Calculated properties

Calculations on monoclinic Rb3Ce2NpS6 (space group C2/m) with r2SCAN+rVV10 shifted to the HSE06 gap yield a calculated absorption onset relative to the band gap of 0.23 eV, a lowest photon energy with direct absorption coefficient α_dir ≥ 10 μm⁻¹ of 2.94 eV, a coefficient of direct absorption for 589 nm light of 0.00 per μm and a theoretical maximum power conversion efficiency of a 0.5 μm thick solar cell from direct absorption of 14.8 %.
Calculations on Pnma YCrO3(110) on R-3c Ga2O3(10-11) with r2SCAN+rVV10 with HSE06 band edges yield an E_v(film) - E_v(substrate) of 1.09 eV and an E_c(film) - E_c(substrate) of 0.886 eV.
Calculations on tetragonal Lu2Mo2O7 (space group I4_1/a) with r2SCAN+U yield a ρ of 8.18 g/cm^3 and an energy above the lowest-energy combination of other phases of 5 meV per atom.
With r2SCAN+U, we obtain for orthorhombic MnRhO4 (space group Cmmm) an energy width ΔE of the hyperbolic window of 0.19 eV and an average interband ε₂ between 800 and 2500 nm of 4.3.